Computed values

[r²SCAN+rVV10 with HSE06 band edges] ZrS2 (R-3m, No. 166), substitutional erbium on the zirconium site (remark: 4f levels left out): ε(0/-1) − Ev = 0.02 eV, Ec − ε(0/-1) = 1.61 eV